DFT results

Cd1 Mg1 Te2 in P-4m2, Te_i defect
functional: r2SCAN+rVV10 with HSE06 band edges
unpaired electrons (charge +2): 0.00
unpaired electrons (charge +1): 1
unpaired electrons (charge 0): 0.00